{"formula": "PdGaCrO6", "sg": "P4_2nm", "xc": "r2SCAN meta-GGA", "volume of the unit cell (Z = 2) [Å³]": 178.6, "volume per atom [Å³]": 9.920}
{"formula": "TaWS2Se2", "sg": "P3m1", "xc": "PBE+D3(BJ)", "volume of the unit cell [Å³]": 231.8, "number of formula units Z": 2}
{"formula": "Fe2InN", "sg": "P63/mmc", "xc": "DFT (PBEsol)", "volume of the unit cell [Å³]": 92.90, "number of atoms in the cell": 8, "volume per atom [Å³]": 11.61}
{"formula": "Mg2AsCl", "sg": "P4/mmm", "xc": "DFT (PBEsol)", "volume of the unit cell [Å³]": 80.08, "number of formula units Z": 1}
{"formula": "FeCo2Ni", "sg": "I-4", "xc": "r2SCAN meta-GGA", "volume of the unit cell [Å³]": 352.6, "number of formula units Z": 8, "volume per atom [Å³]": 11.02}
{"formula": "Sc2MgAl", "sg": "P4/mmm", "xc": "r2SCAN meta-GGA", "volume of the unit cell [Å³]": 85.28, "number of atoms in the cell": 4, "volume per atom [Å³]": 21.32}
{"formula": "Cu3Y2AlO6", "sg": "C2/m", "xc": "MACE-MPA-0 (machine-learned potential)", "volume of the unit cell [Å³]": 328.3, "number of atoms in the cell": 24}
{"formula": "CaGe38TcTe8Se32", "sg": "P1", "xc": "r2SCAN meta-GGA", "volume of the unit cell (80 atoms) [Å³]": 2038}
{"formula": "InSb", "xc": "SevenNet-l3i5 (machine-learned potential)", "volume of the unit cell [Å³]": 293.4, "number of atoms in the cell": 8}
{"formula": "HfTaGe", "sg": "I4/mmm", "xc": "DFT (PBEsol)", "volume of the unit cell [Å³]": 214.5, "number of atoms in the cell": 12}
{"formula": "Be8ZrTa3", "sg": "Fmmm", "xc": "LAK", "volume of the unit cell [Å³]": 581.7, "number of formula units Z": 4}
{"formula": "LaAsS", "sg": "Pnma", "xc": "PET-OMat-S (machine-learned potential)", "volume of the unit cell (Z = 4) [Å³]": 288.1}
{"formula": "LiMnF3", "sg": "Fddd", "xc": "r2SCAN meta-GGA", "volume of the unit cell (80 atoms) [Å³]": 973.6}
{"formula": "Ir2NiCu5", "sg": "C2/m", "xc": "PET-OMat-S (machine-learned potential)", "volume of the unit cell [Å³]": 202.7, "number of atoms in the cell": 16}
{"formula": "HfSi2GeO8", "sg": "Immm", "xc": "PET-MAD-S 1.6+D3(BJ) (machine-learned potential)", "volume of the unit cell (24 atoms) [Å³]": 223.4}
{"formula": "Fr2Cs3NaH6", "sg": "Cm", "xc": "HSE06 hybrid DFT", "volume of the unit cell [Å³]": 727.5, "number of formula units Z": 2}